First-principles data

HSE06 gives trigonal RbPmMgBr6 in P-31c, trigonal (remark: 4f levels left out) a calculated band gap Eg of 5.39 eV.
WC predicts that monoclinic HgYOSe in C2, monoclinic has a calculated band gap Eg of 1.00 eV.
HSE06 gives MgTiAu2Si2 in P-6m2 (on the lattice of MgScAu2Si2) a calculated band gap Eg of 0.00 eV.
HSE06 predicts that monoclinic Na2Li2RhO4 in C2/m, monoclinic (remark: doubtful) has a calculated band gap Eg of 1.41 eV.
B3LYP gives cubic BaTiO3 in Pm-3m a calculated band gap Eg of 3.49 eV. Experimentally, it has a band gap of 3.41 eV (thermal gap from high-temperature equilibrium conductivity (above 600 C), conductivity minimum vs PO2).
HSE06 gives triclinic KPuGe2Br8 in P-1, triclinic a calculated band gap Eg of 2.95 eV.
HSE06+D3(BJ) predicts that HfZr2S2Te3Se in P1 (remark: doubtful) has a calculated band gap Eg of 0.24 eV.
HSE06 predicts that monoclinic Pa2C2S in C2/c, monoclinic has a calculated band gap Eg of 0.00 eV.
r2SCAN predicts that cubic Ca3PdN in Pm-3m, cubic has a calculated band gap Eg of 0.00 eV.
SOGGA predicts that Na2SrSeS in P-3m1 (2 + 2 superlattice) has a calculated band gap Eg of 2.35 eV.
DD-RSH-CAM gives K2Ti2O5 in C2/m a calculated band gap Eg of 7.22 eV.
HSE03 gives A15 V3Co (+1% uniaxial strain along [110]) a calculated band gap Eg of 0.00 eV.
HSE06 predicts that orthorhombic Ba3GeTe4 in Pmn2_1, orthorhombic has a calculated band gap Eg of 2.26 eV.
PBEsol gives tetragonal InAl2P2Bi in I-4m2, tetragonal a calculated band gap Eg of 0.34 eV.
HSE06 gives Mg4Se3S in R3m a calculated band gap Eg of 3.69 eV.
r2SCAN+rVV10 predicts that orthorhombic Cs2HgPuCl6 in Pmmn, orthorhombic has a calculated band gap Eg of 0.55 eV.
r2SCAN+D4 predicts that monoclinic Ba2Cu2O3 in C2/m, monoclinic has a calculated band gap Eg of 2.17 eV.
PBE gives δ-CsPbI3 a calculated band gap Eg of 2.53 eV.
HSE06 gives BaCa2PSb in P4mm a calculated band gap Eg of 2.22 eV.
GW (G0W0@r2SCAN) gives monoclinic MgCdHgZnSe4 in Pm, monoclinic a calculated band gap Eg of 1.66 eV.
r2SCAN predicts that orthorhombic YPtZn in Pnma, orthorhombic has a calculated band gap Eg of 0.00 eV.
HSE06 gives trigonal Rb3ICl2 in P-3m1, trigonal a calculated band gap Eg of 4.79 eV.
HSE06 gives KNaPuSe3 in P21/m a calculated band gap Eg of 1.10 eV.
HSE06 predicts that triclinic (CH3NH3)2AgRuCl6 in P-1, triclinic has a calculated band gap Eg of 2.11 eV.